First-principles data

FO4ThV in C2/m; r2SCAN shifted to the HSE06 gap; refractive index n (λ → ∞) 1.89; optical dielectric constant 3.58; optical constant n at 589 nm 1.94; birefringence in the long-wavelength limit 0.106; birefringence at 589 nm 0.116; ν_d 28
Cl6InRbTl2 in R-3; r2SCAN+rVV10 shifted to the HSE06 gap; refractive index n (λ → ∞) 1.82; optical dielectric constant 3.31; optical constant n at 589 nm 1.86; birefringence in the long-wavelength limit 0.004; birefringence at 589 nm 0.004; ν_d 29
HgC3NH4Cl2 in P-1; r2SCAN+rVV10 shifted to the HSE06 gap; refractive index n (λ → ∞) 1.83; optical dielectric constant 3.36; optical constant n at 589 nm 1.87; birefringence in the long-wavelength limit 0.154; birefringence at 589 nm 0.172; ν_d 28
Ag5Ba2S6Tm in C2/m; r2SCAN shifted to the HSE06 gap; refractive index n (λ → ∞) 2.50; optical dielectric constant 6.24; optical constant n at 589 nm 2.68; birefringence in the long-wavelength limit 0.099; birefringence at 589 nm 0.108; direct absorption onset at α = 1 μm⁻¹ 2.53 eV